YMn8Ga4 (I-4m2, #119) | DFT-r2SCAN | conventional cell volume 414.7 Å³ | number of formula units Z 2